{"formula": "orthorhombic Ba2InGaS5", "sg": "Cmc21, #36", "case": "holes", "xc": "r2SCAN + SOC", "Seebeck coefficient at 900 K and a carrier concentration of 1e+18 cm⁻³ [μV/K]": 723, "Seebeck coefficient at 900 K and a carrier concentration of 1e+19 cm⁻³ [μV/K]": 525, "Seebeck coefficient at 900 K and a carrier concentration of 1e+20 cm⁻³ [μV/K]": 330, "Seebeck coefficient at 900 K and a carrier concentration of 1e+21 cm⁻³ [μV/K]": 156}
{"formula": "monoclinic InSbO4", "sg": "P21/c, #14", "case": "electrons in the conduction band", "xc": "HSE06 + SOC", "Seebeck coefficient at 900 K and a carrier concentration of 1e+18 cm⁻³ [μV/K]": -458, "Seebeck coefficient at 900 K and a carrier concentration of 1e+19 cm⁻³ [μV/K]": -264, "Seebeck coefficient at 900 K and a carrier concentration of 1e+20 cm⁻³ [μV/K]": -101}
{"formula": "hexagonal LaCuSi", "sg": "P63/mmc, #194", "case": "electrons in the conduction band", "xc": "r2SCAN + SOC", "remark": "The undoped crystal's own electrons and holes change the coefficient by 10 μV/K or more up to 10²¹ per cm³ at 300 K, up to 10²¹ at 600 K and up to 10²¹ at 900 K, and the second set's often at heavier doping and lower temperature too. Those values hang on the overlap, and on giving electrons and holes the same relaxation time. r2SCAN can close a real gap. HSE06 gives these bands no gap", "Seebeck coefficient at 900 K and a carrier concentration of 1e+21 cm⁻³ [μV/K]": -26}
{"formula": "cubic Sr2InTaO6", "sg": "Fm-3m, #225", "case": "holes", "xc": "r2SCAN + SOC", "Seebeck coefficient at 900 K and a carrier concentration of 1e+18 cm⁻³ [μV/K]": 864, "Seebeck coefficient at 900 K and a carrier concentration of 1e+19 cm⁻³ [μV/K]": 666, "Seebeck coefficient at 900 K and a carrier concentration of 1e+20 cm⁻³ [μV/K]": 468, "Seebeck coefficient at 900 K and a carrier concentration of 1e+21 cm⁻³ [μV/K]": 271}
{"formula": "monoclinic Ge(TeO3)2", "sg": "P21/c, #14", "case": "electrons in the conduction band", "xc": "r2SCAN + SOC", "Seebeck coefficient at 900 K and a carrier concentration of 1e+18 cm⁻³ [μV/K]": -783, "Seebeck coefficient at 900 K and a carrier concentration of 1e+19 cm⁻³ [μV/K]": -585, "Seebeck coefficient at 900 K and a carrier concentration of 1e+20 cm⁻³ [μV/K]": -386, "Seebeck coefficient at 900 K and a carrier concentration of 1e+21 cm⁻³ [μV/K]": -188}
{"formula": "rhombohedral Ge4Te3Se", "sg": "R3m, #160", "case": "holes", "xc": "r2SCAN + SOC", "remark": "The undoped crystal's own electrons and holes change the coefficient by 10 μV/K or more up to 10¹⁹ per cm³ at 600 K and up to 10²⁰ at 900 K, and the second set's often at heavier doping and lower temperature too. Those values hang on the gap, and on giving electrons and holes the same relaxation time. r2SCAN usually makes a gap too narrow. HSE06 gives these bands a gap of 0.42 eV", "Seebeck coefficient at 900 K and a carrier concentration of 1e+18 cm⁻³ [μV/K]": 123, "Seebeck coefficient at 900 K and a carrier concentration of 1e+19 cm⁻³ [μV/K]": 190, "Seebeck coefficient at 900 K and a carrier concentration of 1e+20 cm⁻³ [μV/K]": 250, "Seebeck coefficient at 900 K and a carrier concentration of 1e+21 cm⁻³ [μV/K]": 90}
{"formula": "cubic La3Au3Bi4", "sg": "I-43d, #220", "case": "electrons in the conduction band", "xc": "HSE06 + SOC", "Seebeck coefficient at 900 K and a carrier concentration of 1e+18 cm⁻³ [μV/K]": -236, "Seebeck coefficient at 900 K and a carrier concentration of 1e+19 cm⁻³ [μV/K]": -290, "Seebeck coefficient at 900 K and a carrier concentration of 1e+20 cm⁻³ [μV/K]": -245, "Seebeck coefficient at 900 K and a carrier concentration of 1e+21 cm⁻³ [μV/K]": -84}
{"formula": "hexagonal GaP", "case": "holes", "xc": "HSE06 + SOC", "Seebeck coefficient at 900 K and a carrier concentration of 1e+18 cm⁻³ [μV/K]": 638, "Seebeck coefficient at 900 K and a carrier concentration of 1e+19 cm⁻³ [μV/K]": 440, "Seebeck coefficient at 900 K and a carrier concentration of 1e+20 cm⁻³ [μV/K]": 250, "Seebeck coefficient at 900 K and a carrier concentration of 1e+21 cm⁻³ [μV/K]": 102}